compound; space group; case; functional; remark; result
(0001)-oriented trigonal YCrSeO6 surface; P-31c; terminated by half a layer of CrSe over 3 O, from the bulk band edges; HSE; -; surface electron affinity 2.31 eV
InGaSTe; -; sheet; r²SCAN; doubtful; electron affinity 4.30 eV
orthorhombic potassium calcium bromide (KCaBr3); Pnma; (001) slab, terminated by 2 Br over Br, from the bulk band edges; HSE; -; surface electron affinity 1.76 eV
(001)-oriented orthorhombic YAgZrS4 surface; Imma; terminated by Zr2S4 over Ag, from the bulk band edges; HSE; -; surface electron affinity 4.79 eV
(1-11)-oriented triclinic SnW3(PO4)6 surface; P1; terminated by 2 O over O, from the bulk band edges; r2SCAN+U; -; surface electron affinity 5.76 eV
(103)-oriented orthorhombic BiSbSe3 surface; Pnma; terminated by Se over Se, Se, BiSb (out of BiSbSe) and BiSbSe, from the bulk band edges; r2SCAN+rVV10; -; surface electron affinity 4.28 eV
(10-11)-oriented 2H-silver gallate surface; P63/mmc; terminated by half a layer of Ga over O, from the bulk band edges; HSE; -; surface electron affinity 3.60 eV
(10-11)-oriented α-NaFeO2-type SrHfN2 surface; R-3m; terminated by half a layer of Sr over N, from the bulk band edges; r²SCAN; The ionisation energy lies outside the usual range, so it may be wrong; surface electron affinity 1.12 eV
(010)-oriented monoclinic Zn2MnTe3 surface; Cc; terminated by ZnMnTe2 over ZnMnTe2, from the bulk band edges; HSE; -; surface electron affinity 3.17 eV
LaAgTeS; R-3m; (10-14) surface, ending in AgS over LaTe, from the bulk band edges; r2SCAN+rVV10; -; surface electron affinity 3.19 eV
(001)-oriented orthorhombic RbGd2CuS4 surface; Cmcm; terminated by S over Gd, from the bulk band edges; r²SCAN; -; surface electron affinity 3.87 eV
Ca4P2O; I4/mmm; (001) surface, ending in Ca over P, from the bulk band edges; HSE; -; surface electron affinity 1.83 eV